Calculated properties

compound  symmetry  system  method  remark  result
Nb₂HgCl₆  C2/m  -  r²SCAN+D3(BJ)  -  density 4.662 g/cm³; mean distance to the nearest neighbour 2.521 Å; lattice constant a 12.98 Å; lattice constant b 3.217 Å; lattice constant c 10.24 Å; β of the conventional cell 93.58 °
BaCaZn₂Ge₂  Imm2  -  r2SCAN  -  density 5.040 g/cm³; mean distance to the nearest neighbour 2.771 Å; lattice constant a 4.338 Å; lattice constant b 18.25 Å; lattice constant c 7.546 Å; mean distance from Ba to its 12 nearest neighbours 3.410 Å
Sc32GaSb31  Im-3m  no spin  r2SCAN  -  density 5.78 g/cm³; cohesive energy 3.96 eV/atom; states at Fermi level 0.889 per eV per atom
Ni2Pd  Immm  -  r2SCAN  -  density 10.2 g/cm³
CuCrRuO₆  P-31c  -  r2SCAN  -  density 5.80 g/cm³
Y₂Si₃O₃N₄  P-42₁m  -  PBEsol  -  density 4.34 g/cm³; energy above competing phases 42 meV/atom
CaCuGe₃  Cmmm  -  r2SCAN  -  density 5.56 g/cm³; energy above competing phases 69 meV/atom; cohesive energy 3.83 eV/atom; states at Fermi level 0.28 per eV per atom
Mg₄TiN₄  P-1  -  r²SCAN+rVV10  -  density 3.14 g/cm³; energy above competing phases 43 meV/atom; cohesive energy 4.70 eV/atom
amorphous Zr56Hf37La7 oxynitride with 35% N  -  -  r²SCAN+rVV10  a learned potential made the glass  density 7.10 g/cm³
Na2ZnO2  P21/c  -  r2SCAN  -  density 3.69 g/cm³; energy above competing phases -4 meV/atom; cohesive energy 3.40 eV/atom
Mg₄STe₃  P3m1  -  r2SCAN  -  density 3.453 g/cm³; mean distance to the nearest neighbour 2.658 Å; lattice constant a 4.439 Å; lattice constant c 14.44 Å; mean distance from the Mg site to its 4 nearest neighbours 2.719 Å
Cu₂HgGeS₂Se₂  Fmm2  -  r2SCAN  -  density 6.004 g/cm³; mean distance to the nearest neighbour 2.348 Å; lattice constant a 7.966 Å; lattice constant b 8.006 Å; lattice constant c 10.80 Å; mean distance from the Ge site to its 4 nearest neighbours 2.330 Å
perovskite MnVO3  Pnma  -  r2SCAN  -  density 5.21 g/cm³; energy above competing phases 53 meV/atom; cohesive energy 5.64 eV/atom; states at Fermi level 0.26 per eV per atom
MgCd₃Te₄  P-43m  -  r²SCAN+rVV10  -  density 5.27 g/cm³; energy above competing phases 2 meV/atom; cohesive energy 2.61 eV/atom
amorphous Si36Al35Y29 oxide  -  -  r²SCAN+rVV10  a learned potential made the glass  density 3.54 g/cm³
Sn₃Si₃Bi  P-3m1  -  r2SCAN  -  density 5.58 g/cm³; energy above competing phases 200 meV/atom; cohesive energy 3.52 eV/atom; states at Fermi level 0.25 per eV per atom